Calculated properties

## Bi (Im-3m)
r2SCAN+rVV10 results
mass density: 11.32 g/cm^3
E_compound − E_competing phases: 189 meV atom⁻¹
atomization energy per atom: 2.34 eV atom⁻¹
N(EF): 0.62 per eV per atom
observed: Bi (A7, R-3m): density = 9.8 g/cm³ (293 K); Bi (R-3m): cohesive energy = 210 kJ/mol (atomization enthalpy at 0 K)

## a-As₀.₀₉Se₀.₉₁
r2SCAN+rVV10 results
remark: a learned potential made the glass
ρ: 4.25 g/cm^3

## Fe₄PtAl₅ (P4/mmm, #123)
DFT-PBEsol results
mass density: 7.657 g/cm^3
average nearest-neighbour interatomic distance: 2.471 angstrom
cell parameter a: 2.888 angstrom
length of lattice vector c: 14.39 angstrom
mean Pt-site bond distance (CN = 8): 2.643 angstrom

## α-quartz germanium dioxide
r2SCAN+rVV10 results
mass density: 4.39 g/cm^3
atomization energy per atom: 5.05 eV atom⁻¹
observed: density = 4.25 g/cm³ (hexagonal, 298 K), cohesive energy = 4.9094 eV per atom (hexagonal, 0 K)

## GaGeO3 (P-31m)
DFT-r2SCAN results
mass density: 5.08 g/cm^3
E_compound − E_competing phases: 44 meV atom⁻¹
atomization energy per atom: 4.87 eV atom⁻¹

## Sr₂VO₄F (C2/c, #15)
DFT-r2SCAN results
mass density: 4.03 g/cm^3
E_compound − E_competing phases: 26 meV atom⁻¹
atomization energy per atom: 5.89 eV atom⁻¹

## a-Zr₀.₆₂N₀.₃₈
DFT-r2SCAN results
remark: a learned potential made the glass; some cells are partly ordered
ρ: 6.46 g/cm^3

## K₂NaTiOF₅ (I4, #79)
DFT-r2SCAN results
mass density: 3.02 g/cm^3
E_compound − E_competing phases: -5 meV atom⁻¹
atomization energy per atom: 4.78 eV atom⁻¹

## double perovskite Sr₂ScTaO₆ (P2₁/c, #14)
DFT-r2SCAN results
mass density: 6.31 g/cm^3
E_compound − E_competing phases: -77 meV atom⁻¹
atomization energy per atom: 6.75 eV atom⁻¹

## CePt₂Si₂ (P4/nmm, #129)
DFT-r2SCAN results
mass density: 10.9 g/cm^3

## a-Ga₀.₀₇Ge₀.₂₁Te₀.₂₉₅S₀.₄₂₅
a learned potential results
ρ: 3.938 g/cm^3
atomic number density ρ0: 33.206 atoms/nm³
average coordination: 2.639

## Ta₃VO (Cm, #8)
DFT-r2SCAN results
mass density: 13.90 g/cm^3
E_compound − E_competing phases: 95 meV atom⁻¹
atomization energy per atom: 7.11 eV atom⁻¹
N(EF): 0.44 per eV per atom

## Cs₃CaSn₂Br₉ (P3̄c1, #165)
r2SCAN+rVV10 results
mass density: 4.11 g/cm^3
E_compound − E_competing phases: 13 meV atom⁻¹
atomization energy per atom: 3.30 eV atom⁻¹

## a-Zn₀.₅₇In₀.₁₈Ga₀.₁₇Sn₀.₀₈O₁.₂₅₅
r2SCAN+rVV10 results
remark: a learned potential made the glass
ρ: 5.925 g/cm^3
E-modulus: 100.278 GPa
average cation CN: 4.674
average nearest-neighbor bond length: 2.019 angstrom
formation energy per atom: -1.696 eV atom⁻¹

## Cu₆AgAu₆ (I4/mmm, #139)
DFT-r2SCAN results
mass density: 14.48 g/cm^3
E_compound − E_competing phases: 10 meV atom⁻¹
atomization energy per atom: 3.65 eV atom⁻¹
N(EF): 0.28 per eV per atom

## Ca₂₈Ga₁₁ (Imm2, #44)
DFT-r2SCAN results
mass density: 2.62 g/cm^3